Calculated properties

Zr5Cr [C2/m] by r²SCAN -> (ρλ)_max (worst transport axis) 23.0 ×10⁻¹⁶ Ω m²
Pb2As3O6Cl [Pnma] by r2SCAN+rVV10 shifted to the HSE06 gap -> n (E ∥ a, λ = 589 nm) 2.12, RI at 589 nm (along b) 2.15, refractive index n_c at 589 nm 2.13
saltonseaite (K3NaMnCl6) by r2SCAN+U+rVV10 (remark: without LO-TO splitting) -> ω_max(Γ) 242 cm-1
Ti3HfCN3 [P4/mmm] by GGA-PBEsol -> volume 10.1 Å³/atom
Sr2EuSe3 [P-3m1] by r2SCAN+rVV10 -> formation energy -2.37 eV per atom
2H-copper indium oxide, H interstitial defect, optimal growth conditions for forming the defect by r2SCAN with HSE06 band edges -> formation energy at the VBM for charge state 0 1.62 eV
SnICl [Pnma] by r2SCAN+rVV10 -> VBM-referenced center of mass of the occupied Cl 3p partial DOS -2.90 eV
Pt4B [R-3m] by r²SCAN -> shortest Pt–B bond length 2.14 angstrom, minimum Pt–Pt interatomic distance 2.77 angstrom
Sr3In2As4 [C2/c] by r2SCAN+rVV10 -> hole effective mass at 20° from the c* axis 0.16 m_e, hole effective mass at 6° from [10−1] 0.60 m_e, effective mass of holes in the b direction 0.67 m_e
LaOI/BiOBr heterobilayer by r2SCAN+rVV10 with HSE06 band edges -> conduction band discontinuity ΔE_c (positive if higher in LaOI) 2.38 eV
ThRhGa [P-62m], dilute Si impurity by r²SCAN (remark: it replaces Ga) -> enthalpy of solution at saturation 0.17 eV, relaxation volume ΔV_rel -2.3 Å³ per solute atom
Ag2ZnIn2S5 [Cm] by HSE -> calculated band gap E_g 1.24 eV
monoclinic scandium oxyfluoride by r²SCAN -> largest eigenvalue of κ_lat (r2SCAN, phonon BTE, T = 300 K) 9.39 W m⁻¹ K⁻¹
Cd5SeS4 [R3m], hole carriers by r2SCAN with spin–orbit coupling -> thermoelectric power at 600 K and a carrier density of 1e+18 cm⁻³ 526 μV K⁻¹, thermoelectric power at 600 K and a carrier density of 1e+19 cm⁻³ 330 μV K⁻¹, thermoelectric power at 600 K and a carrier density of 1e+20 cm⁻³ 157 μV K⁻¹, thermoelectric power at 600 K and a carrier density of 1e+21 cm⁻³ 59 μV K⁻¹
bixbyite In2O3 [Ia-3], Hf on In's site next to Sn on In's site by HSE -> binding energy E_b for (Hf_{In}–Sn_{In})^+2 from Hf_{In}^+1 + Sn_{In}^+1 (positive if bound) -0.32 eV
Ba32Ga12O [P-1], (001) face by RPBE (remark: on (001), next to Ba and Ga, at a higher saddle than the lowest, with the bond at 2.10 Å) -> E_TS for N2 dissociation in RPBE 0.16 eV
Sr3Ta6Si4O26 [P-62m] by r2SCAN with spin–orbit coupling -> r2SCAN band gap with spin-orbit coupling 3.69 eV
HfVAl6 [P4/mmm] by r²SCAN -> electronic density of states at the Fermi level N(E_F) 0.26 per eV per atom
ScZr3N [Pm-3m], (111) face, terminated by a half layer of N over ScZr3 by r²SCAN -> surface energy 1.72 J/m^2
La3NiIr2Zn3 [P-62m] by r²SCAN -> orbital-resolved DOS at E_F for La 5d (eV⁻¹ per La atom) 0.78, orbital-resolved DOS at E_F for La 4f (eV⁻¹ per La atom) 0.096, orbital-resolved DOS at E_F for Ni 3d (eV⁻¹ per Ni atom) 0.44, orbital-resolved DOS at E_F for Ir 5d (eV⁻¹ per Ir atom) 0.28, orbital-resolved DOS at E_F for Zn 3d (eV⁻¹ per Zn atom) 0.008
GdZnGa [P6_3/mmc], (10-12) face, terminated by ZnGa over 2 Gd by r²SCAN -> workfunction 3.60 eV
SrCu2BSe4 [I-42m] by r²SCAN -> number of electrons in occupied 3d states per Cu atom 9.7, band center ε_3d − E_F of occupied Cu states -2.23 eV, number of electrons in occupied 2p states per B atom 2.3, number of electrons in occupied 4p states per Se atom 4.7, band center ε_4p − E_F of occupied Se states -3.18 eV
BaBe2Si2O7 [Pmn2_1], vacant Be site by r2SCAN with HSE06 band edges (remark: further charges may be stable) -> triple donor level (+3/+2) above E_v 0.41 eV, triple donor level (+3/+2) below E_c 7.23 eV, transition level (+2/0) above E_v 1.06 eV, transition level (+2/0) below E_c 6.58 eV, acceptor level (0/-1) above E_v 2.12 eV, acceptor level (0/-1) below E_c 5.52 eV
Ti2CoNiSi2 [Pmc2_1], (010) face, d_slab = 20.7 Å by HSE -> workfunction 3.62 eV